Fe₄Te₃Se [Cmm2] by r²SCAN+rVV10 => hole density of states mass 1.5 m_e, effective density of valence states at 300 K 4.8e+19 per cm³, distance to the next valence band of its spin 0.20 eV
CoPd₂Cu [R3m] by DFT-HSE06 => computed band gap 0.00 eV